When trigonal magnesium bismuthide is calculated with DFT-LDA, the unit-cell volume is 135.6 Å³, the number of formula units Z is 1 and the volume per atom is 27.13 Å³.

When rock-salt cesium hydride is calculated with PET-OMAD-S (machine-learned potential), the unit-cell volume (Z = 4) is 244.5 Å³.

We ran DFT (PBEsol) on Ti2RhZn [Fm-3m] and found that its unit-cell volume is 236.2 Å³ and its number of atoms in the cell is 16.

We ran r2SCAN meta-GGA on tetragonal AlGa2PAs2 [I-4m2] and found that its unit-cell volume is 265.3 Å³ and its number of formula units Z is 2.

We ran vdW-DF3-opt2 on Cs2CdGe3Se8 [P212121] and found that its unit-cell volume (56 atoms) is 1715 Å³.

When cubic calcium metatantalate [Fm-3m] is calculated with PBE+U, the unit-cell volume (Z = 4) is 498.6 Å³ and the volume per atom is 13.85 Å³.

We ran r2SCAN meta-GGA on tetragonal intermetallic Ti7Mo2Al3 [I4/mmm] and found that its unit-cell volume (Z = 2) is 389.8 Å³.

When orthorhombic intermetallic Zr2Co3Ni4 [Fmmm] is calculated with r2SCAN meta-GGA, the unit-cell volume is 461.5 Å³ and the number of formula units Z is 4.

When monoclinic intermetallic LaAuAl [C2/m] is calculated with r2SCAN meta-GGA, the unit-cell volume (12 atoms) is 304.3 Å³.

When monoclinic Hf6TaC7 (hafnium tantalum carbide) [C2/m] is calculated with PET-OMat-S (machine-learned potential), the unit-cell volume (28 atoms) is 344.8 Å³ and the volume per atom is 12.31 Å³.

We ran r2SCAN meta-GGA on MnZn13 [C2/m] and found that its unit-cell volume (28 atoms) is 412.2 Å³.

We ran DFT (PBE) on cubic intermetallic Y12Ni6Pb [Im-3] and found that its unit-cell volume (38 atoms) is 924.9 Å³.

When rhombohedral ordered Cd0.2Hg0.8S [R3m] is calculated with DFT (PBEsol), the unit-cell volume (hexagonal axes, 30 atoms) is 761.5 Å³ and the volume per atom is 25.38 Å³.

We ran DFT (PBEsol) on orthorhombic intermetallic TiRuCoAl [Pmmm] and found that its unit-cell volume is 51.21 Å³ and its number of formula units Z is 1.

We ran DFT (PBEsol) on tetragonal SnBe2GeP4 [I-4] and found that its unit-cell volume is 294.2 Å³ and its number of formula units Z is 2.

When tetragonal YAlTa2O8 (yttrium aluminum tantalum oxide) [I-4] is calculated with MACE-MPA-0 (machine-learned potential), the unit-cell volume is 266.7 Å³ and the number of formula units Z is 2.

When monoclinic Ho2NiSi (holmium nickel silicide) [P2_1/m] is calculated with r2SCAN meta-GGA, the unit-cell volume is 166.5 Å³ and the number of atoms in the cell is 8.

We ran PET-MAD-S 1.6 (machine-learned potential) on rhombohedral intermetallic Pt2Cd3Sn [R3m] and found that its unit-cell volume (hexagonal axes, 18 atoms) is 391.6 Å³.

We ran PET-MAD-S 1.6+D3(BJ) (machine-learned potential) on orthorhombic GeH2ClI [Pna2_1] and found that its unit-cell volume is 967.6 Å³ and its number of formula units Z is 8.

We ran rev-vdW-DF2 on rhombohedral Sb3AsS3 [R-3m] and found that its unit-cell volume (hexagonal axes) is 1047 Å³ and its number of atoms in the cell is 42.

When rhombohedral La2CaGeO6 [R-3] is calculated with N12, the unit-cell volume (hexagonal axes) is 386.3 Å³ and the number of atoms in the cell is 30.

When MnCo10Al9 [I4/m] is calculated with r2SCAN meta-GGA, the unit-cell volume (Z = 2) is 455.6 Å³ and the volume per atom is 11.39 Å³.

We ran r2SCAN+rVV10 on NaNi3GeS2 [R-3m] and found that its unit-cell volume (hexagonal axes) is 346.9 Å³ and its number of atoms in the cell is 21.

We ran r2SCANh on orthorhombic Ag2PdO2 (silver palladium oxide) [Immm] and found that its unit-cell volume is 136.1 Å³, its number of atoms in the cell is 10 and its volume per atom is 13.61 Å³.

When monoclinic GaB4N3As2 [Cm] is calculated with GFN1-xTB (tight binding) (remark: doubtful: it relaxed to a cell whose proportions differ from the given one's by over 8%), the unit-cell volume is 257.5 Å³ and the number of atoms in the cell is 20.

When tetragonal ThBiSe (thorium bismuth selenide) [P4/nmm] is calculated with MACE-MPA-0 (machine-learned potential), the unit-cell volume (Z = 2) is 171.1 Å³.

When Mn2As2O7 [P-31m] is calculated with r2SCAN+U, the unit-cell volume (11 atoms) is 160.5 Å³ and the volume per atom is 14.59 Å³.

We ran DFT (PBE) on Li3Sc2Al2B2 [P-6m2] and found that its unit-cell volume (Z = 1) is 149.9 Å³.

We ran MACE-MPA-0 (machine-learned potential) on tetragonal WAs (tungsten arsenide) [P4/nmm] and found that its unit-cell volume is 62.71 Å³ and its number of atoms in the cell is 4.

When Ca2Pt2Hg [Immm] is calculated with r2SCAN+SOC, the unit-cell volume is 221.4 Å³ and the number of formula units Z is 2.

When rhombohedral Na5BrCl4 [R-3m] is calculated with r2SCAN meta-GGA, the unit-cell volume (hexagonal axes) is 686.4 Å³ and the number of formula units Z is 3.

We ran HSE03 on rhombohedral AlTiBiLaO6 [R3] and found that its unit-cell volume (hexagonal axes) is 350.8 Å³ and its number of formula units Z is 3.